First-principles data

At the r2SCAN meta-GGA level, RuScBa2O6 (space group #225) shows a unit cell volume (Z = 4) of 538.8 Å³ and a volume per atom of 13.47 Å³.

According to r²SCAN+U, MgNiCrO9P2 (space group #62) has a cell volume of 628.3 Å³ and a number of atoms in the cell of 56.

At the DFT (PBEsol) level, Zr8Mg (space group #139) shows a conventional cell volume of 398.0 Å³ and a number of formula units Z of 2.

At the DFT (PBEsol) level, wurtzite MgS shows a cell volume V (4 atoms) of 90.08 Å³.

According to PBE+U, Gd2Si2O7 (space group #12) has a unit cell volume of 304.3 Å³, a number of atoms in the cell of 22 and a volume per atom of 13.83 Å³.

According to r2SCAN meta-GGA, Hf2SrBaO6 (space group #26) has a volume of the conventional unit cell of 283.0 Å³ and a number of formula units Z of 2.

At the r2SCAN meta-GGA level, ZrMgBi2O6 (space group #146) shows a cell volume (hexagonal axes) of 410.7 Å³ and a number of atoms in the cell of 30.

According to r²SCAN+rVV10, AuSbS3 (space group #14) has a unit cell volume (Z = 4) of 520.4 Å³.

At the rev-vdW-DF2 level, PdN2F14 (space group #87) shows a cell volume V (Z = 2) of 444.8 Å³.

According to r2SCAN meta-GGA, CsClO4 (space group Pnma) has a conventional cell volume of 465.1 Å³ and a number of atoms in the cell of 24.

At the r²SCAN+rVV10 level, CuHg2CdGaTe5 (space group C2221) shows a conventional cell volume (40 atoms) of 1255 Å³ and a volume per atom of 31.38 Å³.

At the SCAN level, Sn4Cu (space group #68) shows a unit cell volume (Z = 4) of 475.8 Å³ and a volume per atom of 23.79 Å³.

At the DFT (PBEsol) level, SrLi2Se2 (space group #164) shows a conventional cell volume of 112.5 Å³ and a number of atoms in the cell of 5.

According to r2SCAN meta-GGA, Al2CuInO4 (space group #187) has a conventional cell volume of 86.60 Å³, a number of atoms in the cell of 8 and a volume per atom of 10.83 Å³.

According to r2SCAN meta-GGA, Ga6GeAs4Se5 (space group #44) has a unit cell volume (Z = 2) of 766.7 Å³.

At the DFT (PBEsol) level, ordered Al0.125Sc0.75In0.125N (space group #12) shows a unit cell volume (32 atoms) of 353.9 Å³.

According to r2SCAN meta-GGA, MnHfO3 (space group R32) has a cell volume V (hexagonal axes, Z = 6) of 363.0 Å³.

According to r²SCAN+rVV10, SnTi2O5 (space group #2) has a unit cell volume (Z = 4) of 423.7 Å³ and a volume per atom of 13.24 Å³.

At the DFT-LDA level, C28H26N4S4 (space group #2) shows a conventional cell volume of 575.7 Å³ and a number of formula units Z of 1.

According to DFT-LDA, ScNa3O3 (space group #221) has a unit cell volume of 84.92 Å³ and a number of atoms in the cell of 7.

According to r²SCAN+rVV10, RhPSe (space group #198) has a cell volume of 196.1 Å³, a number of formula units Z of 4 and a volume per atom of 16.34 Å³.

According to rSCAN, PbTaNO2 (space group P4/mmm) has a unit-cell volume (Z = 1) of 66.67 Å³.

According to r2SCAN meta-GGA, β-Ga2O3 (space group #12) has a cell volume V (20 atoms) of 211.9 Å³.

According to DFT-LDA, CaCdYZn (space group P4mm) has a volume of the conventional unit cell of 92.73 Å³, a number of atoms in the cell of 4 and a volume per atom of 23.18 Å³.